Computed values

| crystal | space group | system | method | remark | result |
|---|---|---|---|---|---|
| β-Si3N4 | - | silicon-site vacancy next to silicon-site carbon (VSi–CSi) | r2SCAN | C_Si–v_Si(-4) may not be converged; C_Si–v_Si can rearrange into a lower defect | metastable transition level above valence band (-3/-4) 2.72 eV |
| C6H4CuN6O2 | P2_1/m | - | r2SCAN+rVV10 | - | mean phonon frequency (Cu) 204 cm-1; mean phonon frequency (C) 891 cm-1; mean phonon frequency (O) 497 cm-1; mean phonon frequency (N) 720 cm-1; mean phonon frequency (H) 1677 cm-1 |
| BaTa2N4 | Cc | - | r2SCAN | - | mean Bader charge (Ba) 1.57 e; mean Bader charge (Ta) 2.47 e; mean Bader charge (N) -1.63 e |
| Lu2GeO5 | P2_1/c | - | r2SCAN | - | bulk modulus 134 GPa |